Q: What does r²SCAN give for YRh4P2 [P42/mnm]?
A: The resistivity–mean free path product along the worst axis is 18.3 ×10⁻¹⁶ Ω m².

Q: What does r2SCAN+rVV10 give for the (11-22) surface of SrGa2 [P6/mmm]?
A: The WF is 3.5 eV.

Task: estimate the r2SCAN+U+rVV10 result for (NH4)2Fe(C2O4)Cl3·2H2O [P21/m].
Answer: calculated band gap E_g 2.5 eV

Q: What does BLYP give for stibnite antimony trisulfide [Pnma] (remark: it relaxed far from the starting structure; from a calculation that gave no moduli)?
A: The c11 is 1.7 GPa, the c12 is 1.4 GPa, the c13 is 1.4 GPa, the c33 is 10.9 GPa, the c44 is 12.5 GPa and the c66 is -1.2 GPa.

Q: What does r2SCAN+SOC give for hole-type charge carriers in Cs2Pd3S4 [Fmmm] (remark: The undoped crystal's own electrons and holes change the coefficient by 10 μV/K or more up to 10¹⁸ per cm³ at 900 K, and the second set's often at heavier doping and lower temperature too. Those values hang on the gap, and on giving electrons and holes the same relaxation time. r2SCAN usually makes a gap too narrow. HSE06 gives these bands a gap of 2.35 eV)?
A: The Seebeck coefficient (1e+18 cm⁻³ doping, 600 K) is 769 μV/K, the Seebeck coefficient (1e+19 cm⁻³ doping, 600 K) is 571 μV/K, the Seebeck coefficient (1e+20 cm⁻³ doping, 600 K) is 374 μV/K and the Seebeck coefficient (1e+21 cm⁻³ doping, 600 K) is 186 μV/K.

Q: What does r2SCAN+rVV10 give for the 2D heterostructure PbFI/Bi2Te2Se?
A: The interlayer binding energy is 11.20 meV/Å² and the interlayer separation is 3.759 angstrom.

Task: estimate the r²SCAN result for CuScSeS [C2/m].
Answer: elastic stiffness constant C44 32.6 GPa, elastic stiffness constant C55 29.8 GPa, elastic stiffness constant C66 37.1 GPa, elastic stiffness constant C15 13.0 GPa, elastic stiffness constant C25 -1.5 GPa and elastic stiffness constant C35 -7.9 GPa

Task: estimate the HSE06+SOC result for electrons in cubic SrSnO3 [Pm-3m].
Answer: highest power factor normalised by the relaxation time at 300 K 2.0 ×10¹⁰ W/(m K² s), highest power factor normalised by the relaxation time at 600 K 5.6 ×10¹⁰ W/(m K² s) and highest power factor normalised by the relaxation time at 900 K 10 ×10¹⁰ W/(m K² s)

Q: What does r²SCAN give for Y7In3N2 [Cmmm]?
A: The EFG V_zz (N) is -1.32 ×10²¹ V/m², the (V_xx − V_yy)/V_zz at the N site is 0.40, the magnitude of the N quadrupole coupling constant is 0.651 MHz and the N NQR frequency ν_NQR (highest line) is 0.554 MHz.

Task: estimate the r²SCAN result for Co3B2 [Pnnm].
Answer: maximum atomic magnetic moment μ_max 1.28 μ_B, magnetisation μ_0M 0.00 T, absolute DOS spin polarization at E_F 0.00 % and energy advantage of parallel spin alignment over the best alternative arrangement -6 meV per magnetic atom

Task: estimate the r2SCAN+rVV10 result for BaPbMgBr6 [P-31c].
Answer: magnitude of the Br quadrupole coupling constant 96.0 MHz and Br NQR frequency ν_NQR (highest line) 48.1 MHz

Task: estimate the r²SCAN result for Ba3Pd2Ag4 [C2/m].
Answer: DOS(E_F) 0.34 per eV per atom

Q: What does r²SCAN give for VCo2Zn [P4/mmm]?
A: The V 3d PDOS at E_F (states/eV/V atom) is 1.07, the Co 3d PDOS at E_F (states/eV/Co atom) is 0.50 and the Zn 3d PDOS at E_F (states/eV/Zn atom) is 0.012.

Q: What does mBEEF give for YScAu2Si2 [P3m1] (under 8 GPa)?
A: The average volume per atom is 18 Å³ per atom.

Task: estimate the SevenNet-0 (machine-learned potential) result for CuPtF6 [R-3] (uniaxially strained by -1% along [0001]).
Answer: lowest zone-centre optic mode frequency (negative when imaginary) 96.99 cm^-1

Task: estimate the PBEsol result for Ti8Fe6IrPt [I4/mmm] (biaxially strained by -3% in the (110) plane).
Answer: DOS near E_F (about ±0.4 eV) 0.821 states/eV per atom, energy relative to the unstrained structure 27.17 meV per atom and mean in-plane stress σ_∥ (positive = tensile) -10.10 GPa